Calculated properties

[r²SCAN] TiVFeRu in P4mm: ε″ (interband, 0.5 eV) = 56, ε″ (interband, 0.75 eV) = 34, ε″ (interband, 1 eV) = 43, ε″ (interband, 1.25 eV) = 40, ε″ (interband, 1.5 eV) = 30, ε″ (interband, 2 eV) = 29